crystal	symmetry	functional	width of hyperbolic range [eV]	mean interband ε2 from 800 to 2500 nm
Y2Au2Al	P4/mbm	DFT (r2SCAN)	0.00	38
ZrFe5	P6/mmm	DFT (r2SCAN)	0.00	38
orthorhombic Ta₃Ru	Cmcm	DFT (r2SCAN)	0.00	54
ZrSeCl	Pmmn	r2SCAN+rVV10	1.69	0.87
hexagonal Nb₄SnC₂Se	P-6m2	DFT (r2SCAN)	0.00	40
BaYPt2Zn2	P-3m1	DFT (r2SCAN)	0.00	24
Hf2ZrRh3	P4/mmm	DFT (r2SCAN)	0.00	41
tetragonal Ca₅Pt₂Sn	I4/mcm	DFT (r2SCAN)	0.00	19
orthorhombic BaSr₂In	Immm	DFT (r2SCAN)	0.00	23
tetragonal La₂ZrIrP₂O₂	P-4m2	DFT (r2SCAN)	0.33	7.2
hexagonal YIr₄Ga₆	P-6m2	DFT (r2SCAN)	0.00	46
triclinic BaAu₆Ga₂Ge₂	P-1	DFT (r2SCAN)	0.00	37